First-principles data

According to r²SCAN, Mg₆PtAu (R3̄m) has an interband contribution to ε2 at 3 eV of 6.8 and an interband contribution to ε2 at 5 eV of 3.5.